First-principles data

Compound, Symmetry, System, Method, Remark, Result, measured
As1 F10 H1 Pb2, P-1, -, r2SCAN+rVV10 shifted to the HSE06 gap, -, n∞ 1.64; electronic dielectric constant 2.68; refractive index n (λ = 589 nm) 1.65; optical birefringence (λ → ∞) 0.036; double refraction for 589 nm light 0.037; Vd 51, -
F6 Li1 Na1 Zn2, C2/c, -, r2SCAN, -, Bader volume averaged over Na sites 8.6 Å^3; Bader volume averaged over Li sites 3.0 Å^3; Bader volume averaged over Zn sites 10.7 Å^3; Bader volume averaged over F sites 16.8 Å^3, -
Ga1 Ge3 La4, Pmm2, -, r2SCAN, -, per-atom electron population of the occupied Ga(4p) states 2.1; normalized first moment of the occupied Ga 4p projected density of states about EF -1.80 eV; per-atom electron population of the occupied Ge(4s) states 1.3; normalized first moment of the occupied Ge 4s projected density of states about EF -8.38 eV; per-atom electron population of the occupied Ge(4p) states 2.8; normalized first moment of the occupied Ge 4p projected density of states about EF -2.34 eV, -
(11-20) Mo3 Nb4 V2 surface, P-3m1, 9.0-Å-thick slab, r2SCAN, -, vacuum work function 4.6 eV, -
Al2 Ni3 Pd1 Ti2, P-4m2, sheared by +4.5% between the [001] and [100] axes, AM05, -, density of states within about 0.2 eV of the Fermi energy 0.788 states/eV per atom; strain energy 6.827 meV/atom; shear stress τ 3.960 GPa, -
Co1 Rh9 V2, P4/mmm, -, r2SCAN, -, ⟨q_Bader⟩(V) 1.30 e; ⟨q_Bader⟩(Co) 0.49 e; ⟨q_Bader⟩(Rh) -0.34 e, -
Ca1 Mg2 N2, P-3m1, "nitrogen self-interstitial, growth conditions giving the lowest defect formation energy", r2SCAN with HSE06 band edges, -, "E_f(q = +3, EF = E_VBM) 1.88 eV; E_f(q = +2, EF = E_VBM) 1.66 eV; E_f(q = +1, EF = E_VBM) 1.81 eV; E_f(q = 0, EF = E_VBM) 3.25 eV; E_f(q = -1, EF = E_VBM) 5.12 eV; E_f(q = -2, EF = E_VBM) 8.94 eV", -
Ag1 Cd2 In1 Se4, I-42m, indium-site vacancy, r2SCAN+rVV10 with HSE06 band edges, further charges may be stable, zero-phonon line (ZPL) for hole capture at q = -1 0.70 eV; reorganisation energy λ for hole capture by a centre of charge -1 0.12 eV; emission peak energy for radiative hole capture in charge state -1 0.58 eV; free-to-bound emission linewidth at room temperature (hole capture in charge state -1) 0.19 eV, -
C6H10N4O4, P-1, -, r2SCAN+rVV10, -, effective mass of electrons at an angle of 9° to the crystallographic b axis 2.4 m0; electron effective mass at 25° from [1−11] 5.8 m0; electron effective mass at 15° from [10−1] 8.7 m0, -
Ta5WAs2, Immm, -, r2SCAN, -, reflectivity (450 nm) 49 %; reflectivity (550 nm) 53 %; reflectivity (633 nm) 56 %; reflectivity (650 nm) 57 %, -
Ba1 C1 F2 O3 Zn1, P6_3/m, -, r2SCAN, -, magnitude of the O quadrupole coupling constant 7.22 MHz; highest NQR transition frequency for O 2.05 MHz; main component Vzz of the EFG tensor at F 4.79 ×10²¹ V/m²; asymmetry parameter of the electric field gradient at F 0.00, -
Na3GaS3, P21/c, -, r2SCAN, -, energy separation between the two highest valence bands 0.00 eV, -
Ag1 Ba2 Si3 Zn4, P-4m2, -, r2SCAN, -, per-atom electron population of the occupied Si(3p) states 4.0; normalized first moment of the occupied Si 3p projected density of states about EF -2.55 eV, -
Ca1 O2 Sr1, P4/mmm, -, r2SCAN, -, Sr phonon band center 164 1/cm; Ca phonon band center 198 1/cm; O phonon band center 312 1/cm, -
P1 Pd6 Y2, Fm-3m, -, r2SCAN, -, ⟨q_Bader⟩(Y) 1.83 e; ⟨q_Bader⟩(Pd) -0.60 e; ⟨q_Bader⟩(P) -0.04 e, -
B16 Bi8 Fe7 La1 O48, P-1, -, r2SCAN+U, -, B0 140 GPa, -
Mo2 Nb1 Se4 Te2, P3m1, -, LDA, -, density of states within about 0.2 eV of the Fermi energy 0.398 states/eV per atom, -
S21 Ta10, Pmma, -, r2SCAN+rVV10, -, E_form -1.2 eV per atom, -
Fe1 Sb1 Te1, Pmn2_1, -, r2SCAN, -, main component Vzz of the EFG tensor at Fe -8.25 ×10²¹ V/m²; asymmetry parameter of the electric field gradient at Fe 0.60; main component Vzz of the EFG tensor at Sb 27.9 ×10²¹ V/m²; asymmetry parameter of the electric field gradient at Sb 0.71; magnitude of the Sb quadrupole coupling constant 367 MHz; highest NQR transition frequency for Sb 102 MHz, -
Co1 Fe1 Ti1 Zn1, Pmmm, -, r2SCAN, -, magnitude of the Zn quadrupole coupling constant 9.84 MHz; highest NQR transition frequency for Zn 2.95 MHz, -
Sn1 Te5, C2/m, -, r2SCAN+rVV10, -, Sn 5s PDOS at EF (states/eV/Sn atom) 0.10; Sn 5p PDOS at EF (states/eV/Sn atom) 0.012; Te 5s PDOS at EF (states/eV/Te atom) 0.017; Te 5p PDOS at EF (states/eV/Te atom) 0.20, -
Mo2NiB2, Immm, -, r2SCAN, -, optical absorption per unit volume of a small spherical particle in water between 400 and 700 nm 10 μm²/μm³; optical absorption per unit volume of a small spherical particle in water between 700 and 1350 nm 4.1 μm²/μm³, -
HfTi3, P63/mmc, (20-21) surface, r2SCAN, -, surface energy per unit area 2.1 J/m^2, -
Cd4 Hg1 S1 Se4, R3m, (0001) plane strained biaxially by +1.6%, HSE06, -, minimum optical phonon frequency ω_min at the Γ point (imaginary modes negative) 22.63 1/cm, -
alpha-Al2O3, -, -, r2SCAN+rVV10, -, E_form -3.4 eV per atom, formation enthalpy = -3.4735 eV/atom (α)
C40 TaGe2, P6_422, -, r2SCAN, -, distance between nearest germanium atoms 2.65 Å; dNN(Ta–Ge) 2.67 Å, -
Ag4Cl3F, Pmmn, -, r2SCAN, -, ⟨q_Bader⟩(Ag) 0.62 e; ⟨q_Bader⟩(Cl) -0.57 e; ⟨q_Bader⟩(F) -0.77 e, -
FeIn4, Im-3m, spins 120° spiral, r2SCAN, -, magnetic moment 0.0 μ_B/atom, -
(101) K1 O4 P1 Sr1 surface, Pnma, -, r2SCAN, -, surface energy per unit area 0.7 J/m^2, -
(210) rock-salt MnN surface, -, "outermost layer a half layer of MnN, subsurface MnN", r2SCAN, -, mean tensile surface stress (τ11 + τ22)/2 3.4 N/m, -
La4CuZn3, P4/mmm, -, r2SCAN, -, dNN(La–Cu) 3.18 Å; dNN(La–Zn) 3.23 Å, -
C14 TiCr2, -, -, HSEsol, -, E_form 0.5 eV per atom, -